formula & symmetry & functional & result \\
\hline
Na$_{2}$(SH)I & P2$_{1}$/m & DFT-r2SCAN & elastic shear modulus 10.1 GPa; elastic modulus 26.0 GPa; Poisson's ratio 0.28; D$_{calc}$ 2.91 g/cc; modulus of hydrostatic compression 20.0 GPa; universal anisotropy 0.32 \\
MgHfRhZn & F$\bar{4}$3m & DFT-r2SCAN & elastic shear modulus 49.7 GPa; elastic modulus 132 GPa; Poisson's ratio 0.33; D$_{calc}$ 9.33 g/cc; modulus of hydrostatic compression 130 GPa; universal anisotropy 0.91 \\
G-phase Mg$_{6}$Ni$_{16}$Ge$_{7}$ & - & DFT-r2SCAN & elastic shear modulus 65.6 GPa; elastic modulus 172 GPa; Poisson's ratio 0.31; D$_{calc}$ 7.08 g/cc; modulus of hydrostatic compression 150 GPa; universal anisotropy 0.15 \\
Ba$_{3}$Ni$_{6}$V$_{2}$O$_{8}$(AsO$_{4}$)$_{4}$ & P1 & r²SCAN+U & elastic shear modulus 45.1 GPa; elastic modulus 112 GPa; Poisson's ratio 0.24; D$_{calc}$ 5.14 g/cc; modulus of hydrostatic compression 58.0 GPa; universal anisotropy 1.3 \\
Y$_{3}$SbO$_{7}$ & Cmcm & DFT-r2SCAN & elastic shear modulus 96 GPa; elastic modulus 242 GPa \\
ordered Hf$_{2}$BeGe$_{0.5}$Si$_{0.5}$Te & Pmm2 & r²SCAN+rVV10 & elastic shear modulus 46 GPa; elastic modulus 113 GPa \\
SrZrV2O8 & C2/m & DFT-r2SCAN & elastic shear modulus 31.6 GPa; elastic modulus 80.0 GPa; Poisson's ratio 0.26; D$_{calc}$ 3.66 g/cc; modulus of hydrostatic compression 47.4 GPa; universal anisotropy 1.4 \\
YTiCo$_{4}$ & F$\bar{4}$3m & DFT-r2SCAN & elastic shear modulus 41.0 GPa; elastic modulus 112 GPa; Poisson's ratio 0.36; D$_{calc}$ 7.37 g/cc; modulus of hydrostatic compression 137 GPa; universal anisotropy 1.7 \\
RhSeF & P3m1 & r²SCAN+rVV10 & elastic shear modulus 31.9 GPa; elastic modulus 81.1 GPa; Poisson's ratio 0.27; D$_{calc}$ 6.92 g/cc; modulus of hydrostatic compression 47.4 GPa; universal anisotropy 2.9 \\
HfSnS4 & P2/m & r²SCAN+rVV10 & elastic shear modulus 22.2 GPa; elastic modulus 55.2 GPa; Poisson's ratio 0.24; D$_{calc}$ 5.14 g/cc; modulus of hydrostatic compression 26.4 GPa; universal anisotropy 4.9 \\
Sr$_{24}$MgIr$_{7}$O$_{48}$ & P$\bar{1}$ & DFT-r2SCAN & elastic shear modulus 42 GPa; elastic modulus 110 GPa \\
SrZn(AsO4)(OH) & P212121 & DFT-r2SCAN & elastic shear modulus 41.1 GPa; elastic modulus 105 GPa; Poisson's ratio 0.27; D$_{calc}$ 4.79 g/cc; modulus of hydrostatic compression 74.3 GPa; universal anisotropy 0.33 \\
Ho$_{5}$Al$_{4}$ & P6$_{3}$/mcm & DFT-r2SCAN & elastic shear modulus 39 GPa; elastic modulus 97 GPa \\
Nd$_{3}$Pt$_{2}$ & R$\bar{3}$ & DFT-r2SCAN & elastic shear modulus 13.0 GPa; elastic modulus 36.7 GPa; Poisson's ratio 0.42; D$_{calc}$ 10.3 g/cc; modulus of hydrostatic compression 72.5 GPa; universal anisotropy 1.2 \\
Nb$_{3}$W & Fm$\bar{3}$m & DFT-r2SCAN & elastic shear modulus 37 GPa; elastic modulus 105 GPa \\
NbBO4 & I41/amd & DFT-r2SCAN & elastic shear modulus 158 GPa; elastic modulus 399 GPa \\